{"formula": "BaCaCuSi3", "sg": "Fmmm", "xc": "r2SCAN meta-GGA", "ħω_p (intraband, unscreened) [eV]": 1.79, "lowest principal unscreened plasma frequency [eV]": 1.39, "energy of the lowest plasmon mode [eV]": 12.31, "absorptance averaged over the solar spectrum in the opaque limit [%]": 60, "visible transmittance T_vis at a film thickness of 10 nm [%]": 31, "hyperbolic bandwidth [eV]": 0.00}
{"formula": "Al13La4", "sg": "C2/m", "xc": "r2SCAN meta-GGA", "ħω_p (intraband, unscreened) [eV]": 2.69, "lowest principal unscreened plasma frequency [eV]": 2.26, "energy of the lowest plasmon mode [eV]": 13.26, "quasi-static Q_LSPR (−ε1/ε2) at 633 nm": 0.24, "absorptance averaged over the solar spectrum in the opaque limit [%]": 35, "visible transmittance T_vis at a film thickness of 10 nm [%]": 16}
{"formula": "GaNiV2", "sg": "P4/mmm", "xc": "r2SCAN meta-GGA", "ħω_p (intraband, unscreened) [eV]": 4.33, "lowest principal unscreened plasma frequency [eV]": 4.05, "energy of the lowest plasmon mode [eV]": 17.19, "absorptance averaged over the solar spectrum in the opaque limit [%]": 42, "visible transmittance T_vis at a film thickness of 10 nm [%]": 20, "hyperbolic bandwidth [eV]": 0.00}
{"formula": "MoW2Nb", "sg": "F-43m", "xc": "r2SCAN meta-GGA", "ħω_p (intraband, unscreened) [eV]": 7.25, "energy of the lowest plasmon mode [eV]": 10.78, "quasi-static Q_LSPR (−ε1/ε2) at 633 nm": 0.18, "absorptance averaged over the solar spectrum in the opaque limit [%]": 35, "visible transmittance T_vis at a film thickness of 10 nm [%]": 20, "mean ε2 over 800–2500 nm (interband only, no Drude term)": 35}
{"formula": "BiPt2Pd", "sg": "Imma", "xc": "r2SCAN meta-GGA", "ħω_p (intraband, unscreened) [eV]": 3.36, "lowest principal unscreened plasma frequency [eV]": 2.99, "quasi-static Q_LSPR (−ε1/ε2) at 633 nm": 0.02, "absorptance averaged over the solar spectrum in the opaque limit [%]": 39, "visible transmittance T_vis at a film thickness of 10 nm [%]": 15, "hyperbolic bandwidth [eV]": 0.00}
{"formula": "CaRhIrGa2", "sg": "I-4m2", "xc": "r2SCAN meta-GGA", "ħω_p (intraband, unscreened) [eV]": 2.92, "lowest principal unscreened plasma frequency [eV]": 2.20, "energy of the lowest plasmon mode [eV]": 13.66, "quasi-static Q_LSPR (−ε1/ε2) at 633 nm": 0.12, "absorptance averaged over the solar spectrum in the opaque limit [%]": 42, "visible transmittance T_vis at a film thickness of 10 nm [%]": 26}
{"formula": "Ir2Mg2SrB", "sg": "P4/mmm", "xc": "r2SCAN meta-GGA", "ħω_p (intraband, unscreened) [eV]": 3.77, "lowest principal unscreened plasma frequency [eV]": 3.66, "energy of the lowest plasmon mode [eV]": 13.03, "absorptance averaged over the solar spectrum in the opaque limit [%]": 55, "visible transmittance T_vis at a film thickness of 10 nm [%]": 45, "hyperbolic bandwidth [eV]": 0.00}
{"formula": "BiPd8Mg2", "sg": "C2/m", "xc": "r2SCAN meta-GGA", "ħω_p (intraband, unscreened) [eV]": 4.01, "lowest principal unscreened plasma frequency [eV]": 3.26, "quasi-static Q_LSPR (−ε1/ε2) at 633 nm": 0.42, "absorptance averaged over the solar spectrum in the opaque limit [%]": 35, "visible transmittance T_vis at a film thickness of 10 nm [%]": 26, "hyperbolic bandwidth [eV]": 0.00}
{"formula": "Al2PdMgSc4", "sg": "R-3m", "xc": "r2SCAN meta-GGA", "ħω_p (intraband, unscreened) [eV]": 2.65, "energy of the lowest plasmon mode [eV]": 13.28, "quasi-static Q_LSPR (−ε1/ε2) at 633 nm": 0.12, "absorptance averaged over the solar spectrum in the opaque limit [%]": 45, "visible transmittance T_vis at a film thickness of 10 nm [%]": 28, "hyperbolic bandwidth [eV]": 0.00}
{"formula": "half-Heusler PdMnSb", "sg": "F-43m", "xc": "r2SCAN meta-GGA", "ħω_p (intraband, unscreened) [eV]": 5.58, "energy of the lowest plasmon mode [eV]": 14.40, "absorptance averaged over the solar spectrum in the opaque limit [%]": 48, "visible transmittance T_vis at a film thickness of 10 nm [%]": 47, "mean ε2 over 800–2500 nm (interband only, no Drude term)": 10}
{"formula": "AuPd4Ni", "sg": "Pmmm", "xc": "r2SCAN meta-GGA", "ħω_p (intraband, unscreened) [eV]": 5.41, "lowest principal unscreened plasma frequency [eV]": 5.00, "quasi-static Q_LSPR (−ε1/ε2) at 633 nm": 0.59, "absorptance averaged over the solar spectrum in the opaque limit [%]": 30, "visible transmittance T_vis at a film thickness of 10 nm [%]": 24, "hyperbolic bandwidth [eV]": 0.00}
{"formula": "LaIrPdSn2", "sg": "P4/nmm", "xc": "r2SCAN meta-GGA", "ħω_p (intraband, unscreened) [eV]": 4.22, "lowest principal unscreened plasma frequency [eV]": 3.81, "energy of the lowest plasmon mode [eV]": 12.63, "quasi-static Q_LSPR (−ε1/ε2) at 633 nm": 0.07, "absorptance averaged over the solar spectrum in the opaque limit [%]": 46, "visible transmittance T_vis at a film thickness of 10 nm [%]": 30}
{"formula": "CaIr2Zn4", "sg": "I4/mmm", "xc": "r2SCAN meta-GGA", "ħω_p (intraband, unscreened) [eV]": 4.54, "lowest principal unscreened plasma frequency [eV]": 4.01, "energy of the lowest plasmon mode [eV]": 14.63, "quasi-static Q_LSPR (−ε1/ε2) at 633 nm": 0.56, "absorptance averaged over the solar spectrum in the opaque limit [%]": 37, "visible transmittance T_vis at a film thickness of 10 nm [%]": 45}
{"formula": "MgInGa6", "sg": "Pmm2", "xc": "r2SCAN meta-GGA", "ħω_p (intraband, unscreened) [eV]": 7.13, "lowest principal unscreened plasma frequency [eV]": 5.78, "energy of the lowest plasmon mode [eV]": 13.11, "quasi-static Q_LSPR (−ε1/ε2) at 633 nm": 1.1, "absorptance averaged over the solar spectrum in the opaque limit [%]": 17, "visible transmittance T_vis at a film thickness of 10 nm [%]": 11}
{"formula": "Ga4IrY", "sg": "Pmma", "xc": "r2SCAN meta-GGA", "ħω_p (intraband, unscreened) [eV]": 2.93, "lowest principal unscreened plasma frequency [eV]": 2.82, "energy of the lowest plasmon mode [eV]": 14.86, "absorptance averaged over the solar spectrum in the opaque limit [%]": 44, "visible transmittance T_vis at a film thickness of 10 nm [%]": 15, "hyperbolic bandwidth [eV]": 0.00}
{"formula": "Ru2TmGe2", "sg": "I4/mmm", "xc": "r2SCAN meta-GGA", "ħω_p (intraband, unscreened) [eV]": 4.33, "lowest principal unscreened plasma frequency [eV]": 3.82, "energy of the lowest plasmon mode [eV]": 15.74, "absorptance averaged over the solar spectrum in the opaque limit [%]": 50, "visible transmittance T_vis at a film thickness of 10 nm [%]": 30, "hyperbolic bandwidth [eV]": 0.00}
{"formula": "Ta5Ru6In", "sg": "P2/m", "xc": "r2SCAN meta-GGA", "ħω_p (intraband, unscreened) [eV]": 3.41, "lowest principal unscreened plasma frequency [eV]": 2.66, "energy of the lowest plasmon mode [eV]": 23.08, "absorptance averaged over the solar spectrum in the opaque limit [%]": 44, "visible transmittance T_vis at a film thickness of 10 nm [%]": 16, "hyperbolic bandwidth [eV]": 0.00}
{"formula": "Pt2Rh4Mg2B", "sg": "I4/mmm", "xc": "r2SCAN meta-GGA", "ħω_p (intraband, unscreened) [eV]": 5.08, "lowest principal unscreened plasma frequency [eV]": 5.03, "energy of the lowest plasmon mode [eV]": 16.58, "quasi-static Q_LSPR (−ε1/ε2) at 633 nm": 0.52, "absorptance averaged over the solar spectrum in the opaque limit [%]": 30, "visible transmittance T_vis at a film thickness of 10 nm [%]": 24}
{"formula": "AlPt3Sr3", "sg": "Cmcm", "xc": "r2SCAN meta-GGA", "ħω_p (intraband, unscreened) [eV]": 2.97, "lowest principal unscreened plasma frequency [eV]": 2.05, "energy of the lowest plasmon mode [eV]": 11.48, "quasi-static Q_LSPR (−ε1/ε2) at 633 nm": 0.32, "absorptance averaged over the solar spectrum in the opaque limit [%]": 44, "visible transmittance T_vis at a film thickness of 10 nm [%]": 48}
{"formula": "Os3ScB4", "sg": "Cmcm", "xc": "r2SCAN meta-GGA", "ħω_p (intraband, unscreened) [eV]": 2.72, "lowest principal unscreened plasma frequency [eV]": 0.71, "absorptance averaged over the solar spectrum in the opaque limit [%]": 54, "visible transmittance T_vis at a film thickness of 10 nm [%]": 21, "hyperbolic bandwidth [eV]": 0.36, "mean ε2 over 800–2500 nm (interband only, no Drude term)": 6.2}
{"formula": "α-PuSi2", "xc": "r2SCAN meta-GGA", "ħω_p (intraband, unscreened) [eV]": 2.03, "energy of the lowest plasmon mode [eV]": 16.11, "absorptance averaged over the solar spectrum in the opaque limit [%]": 43, "visible transmittance T_vis at a film thickness of 10 nm [%]": 20, "mean ε2 over 800–2500 nm (interband only, no Drude term)": 39}
{"formula": "Zr", "sg": "P6_3/mmc", "xc": "r2SCAN meta-GGA", "ħω_p (intraband, unscreened) [eV]": 4.44, "energy of the lowest plasmon mode [eV]": 16.26, "quasi-static Q_LSPR (−ε1/ε2) at 633 nm": 0.03, "absorptance averaged over the solar spectrum in the opaque limit [%]": 37, "visible transmittance T_vis at a film thickness of 10 nm [%]": 20, "hyperbolic bandwidth [eV]": 0.00}
{"formula": "In3Pt12Ge", "sg": "P4/mmm", "xc": "r2SCAN meta-GGA", "ħω_p (intraband, unscreened) [eV]": 3.52, "lowest principal unscreened plasma frequency [eV]": 3.11, "energy of the lowest plasmon mode [eV]": 22.84, "absorptance averaged over the solar spectrum in the opaque limit [%]": 40, "visible transmittance T_vis at a film thickness of 10 nm [%]": 11, "hyperbolic bandwidth [eV]": 0.00}
{"formula": "YLa4Te5", "sg": "I4/mmm", "xc": "r²SCAN+rVV10", "ħω_p (intraband, unscreened) [eV]": 4.36, "lowest principal unscreened plasma frequency [eV]": 3.70, "energy of the lowest plasmon mode [eV]": 10.38, "absorptance averaged over the solar spectrum in the opaque limit [%]": 51, "visible transmittance T_vis at a film thickness of 10 nm [%]": 73, "hyperbolic bandwidth [eV]": 0.00}
{"formula": "Sc6AsP2Se3", "sg": "C2/m", "xc": "r2SCAN meta-GGA", "ħω_p (intraband, unscreened) [eV]": 3.75, "lowest principal unscreened plasma frequency [eV]": 2.99, "energy of the lowest plasmon mode [eV]": 1.48, "transparency window width above the plasmon energy [eV]": 0.00, "absorptance averaged over the solar spectrum in the opaque limit [%]": 59, "visible transmittance T_vis at a film thickness of 10 nm [%]": 54}
{"formula": "Ga4ZnNi2", "sg": "R-3m", "xc": "r2SCAN meta-GGA", "ħω_p (intraband, unscreened) [eV]": 6.51, "lowest principal unscreened plasma frequency [eV]": 4.32, "energy of the lowest plasmon mode [eV]": 14.50, "quasi-static Q_LSPR (−ε1/ε2) at 633 nm": 0.43, "absorptance averaged over the solar spectrum in the opaque limit [%]": 30, "visible transmittance T_vis at a film thickness of 10 nm [%]": 27}
{"formula": "AgTl2Cs3Br9", "sg": "P-3m1", "xc": "r²SCAN+rVV10", "ħω_p (intraband, unscreened) [eV]": 2.02, "lowest principal unscreened plasma frequency [eV]": 1.72, "energy of the lowest plasmon mode [eV]": 18.81, "threshold photon energy ħω_ib for interband absorption [eV]": 0.78, "absorptance averaged over the solar spectrum in the opaque limit [%]": 80, "visible transmittance T_vis at a film thickness of 10 nm [%]": 71}
{"formula": "ThGeN", "sg": "P2_1/m", "xc": "r2SCAN meta-GGA", "ħω_p (intraband, unscreened) [eV]": 3.52, "lowest principal unscreened plasma frequency [eV]": 1.89, "energy of the lowest plasmon mode [eV]": 1.27, "threshold photon energy ħω_ib for interband absorption [eV]": 0.44, "transparency window width above the plasmon energy [eV]": 0.08, "absorptance averaged over the solar spectrum in the opaque limit [%]": 64}
{"formula": "Zn3IrCa3", "sg": "C2/m", "xc": "r2SCAN meta-GGA", "ħω_p (intraband, unscreened) [eV]": 2.98, "lowest principal unscreened plasma frequency [eV]": 2.27, "energy of the lowest plasmon mode [eV]": 11.37, "quasi-static Q_LSPR (−ε1/ε2) at 633 nm": 0.46, "absorptance averaged over the solar spectrum in the opaque limit [%]": 39, "visible transmittance T_vis at a film thickness of 10 nm [%]": 34}
{"formula": "Ru2GdP2", "sg": "I4/mmm", "xc": "r2SCAN meta-GGA", "ħω_p (intraband, unscreened) [eV]": 3.59, "lowest principal unscreened plasma frequency [eV]": 3.31, "energy of the lowest plasmon mode [eV]": 18.16, "absorptance averaged over the solar spectrum in the opaque limit [%]": 49, "visible transmittance T_vis at a film thickness of 10 nm [%]": 28, "hyperbolic bandwidth [eV]": 0.00}
{"formula": "Sn2GaAgSr", "sg": "I-4m2", "xc": "r2SCAN meta-GGA", "ħω_p (intraband, unscreened) [eV]": 3.39, "lowest principal unscreened plasma frequency [eV]": 2.95, "energy of the lowest plasmon mode [eV]": 11.85, "absorptance averaged over the solar spectrum in the opaque limit [%]": 42, "visible transmittance T_vis at a film thickness of 10 nm [%]": 18, "hyperbolic bandwidth [eV]": 0.00}
{"formula": "BaCu2Ge2", "sg": "P4/nmm", "xc": "r2SCAN meta-GGA", "ħω_p (intraband, unscreened) [eV]": 5.13, "lowest principal unscreened plasma frequency [eV]": 3.48, "energy of the lowest plasmon mode [eV]": 12.33, "quasi-static Q_LSPR (−ε1/ε2) at 633 nm": 0.64, "absorptance averaged over the solar spectrum in the opaque limit [%]": 40, "visible transmittance T_vis at a film thickness of 10 nm [%]": 48}